First-principles data

Compound, Symmetry, Method, Result
trigonal Ca3TeS2, P-3m1, r²SCAN+rVV10, Ca c-axis RMS displacement at 298 K 0.094 angstrom; rms displacement of Ca perpendicular to c at 298 K 0.095 angstrom; Te c-axis RMS displacement at 298 K 0.088 angstrom; rms displacement of Te perpendicular to c at 298 K 0.090 angstrom; S c-axis RMS displacement at 298 K 0.091 angstrom; rms displacement of S perpendicular to c at 298 K 0.090 angstrom
orthorhombic CuCaO2, Cmmm, r²SCAN, √⟨u_a²⟩ of O at 298 K 0.074 angstrom; rms vibrational amplitude of O in the b direction at 298 K 0.080 angstrom; O c-axis RMS displacement at 298 K 0.110 angstrom
orthorhombic MnK2Te2, Ibam, r²SCAN+rVV10, √⟨u_a²⟩ of K at 298 K 0.175 angstrom; rms vibrational amplitude of K in the b direction at 298 K 0.170 angstrom; K c-axis RMS displacement at 298 K 0.157 angstrom; √⟨u_a²⟩ of Mn at 298 K 0.138 angstrom; rms vibrational amplitude of Mn in the b direction at 298 K 0.140 angstrom; Mn c-axis RMS displacement at 298 K 0.131 angstrom
monoclinic LaKSiS4, P21, r²SCAN+rVV10, √⟨u_a²⟩ of Si at 298 K 0.101 angstrom; rms vibrational amplitude of Si in the b direction at 298 K 0.105 angstrom; Si c-axis RMS displacement at 298 K 0.110 angstrom; √⟨u_a²⟩ of S at 298 K 0.119 angstrom; rms vibrational amplitude of S in the b direction at 298 K 0.133 angstrom; S c-axis RMS displacement at 298 K 0.117 angstrom
orthorhombic LaSb3O9, Cmcm, r²SCAN, √⟨u_a²⟩ of O at 298 K 0.091 angstrom; rms vibrational amplitude of O in the b direction at 298 K 0.077 angstrom; O c-axis RMS displacement at 298 K 0.078 angstrom
tetragonal MnBaPF, P4/nmm, r²SCAN, F c-axis RMS displacement at 298 K 0.112 angstrom; rms displacement of F perpendicular to c at 298 K 0.105 angstrom
monoclinic Ga2Cu2TeS3, C2, r²SCAN, √⟨u_a²⟩ of Cu at 298 K 0.117 angstrom; rms vibrational amplitude of Cu in the b direction at 298 K 0.124 angstrom; Cu c-axis RMS displacement at 298 K 0.120 angstrom; √⟨u_a²⟩ of Ga at 298 K 0.093 angstrom; rms vibrational amplitude of Ga in the b direction at 298 K 0.094 angstrom; Ga c-axis RMS displacement at 298 K 0.096 angstrom
monoclinic Ta2NiMg2O8, C2/c, r²SCAN+U, √⟨u_a²⟩ of Ta at 298 K 0.060 angstrom; rms vibrational amplitude of Ta in the b direction at 298 K 0.060 angstrom; Ta c-axis RMS displacement at 298 K 0.057 angstrom; √⟨u_a²⟩ of O at 298 K 0.077 angstrom; rms vibrational amplitude of O in the b direction at 298 K 0.074 angstrom; O c-axis RMS displacement at 298 K 0.073 angstrom